Within DFT-r2SCAN, Nb4Ir4Be3Ga4 (space group P-43m) is found to have a density of 10.78 g/cm³, a cohesive energy of 5.51 eV/atom and a states at Fermi level of 0.55 per eV per atom.